Computed values

amorphous Ge₀.₂₄Te₀.₅₇Se₀.₁₉ by r²SCAN with HSE06's shift (remark: a learned potential made the glass) → optical constant n at 1550 nm 3.806
amorphous In₀.₀₇Ge₀.₀₉Te₀.₇₂S₀.₁₂ by r²SCAN with HSE06's shift (remark: a learned potential made the glass) → optical constant n at 1550 nm 4.158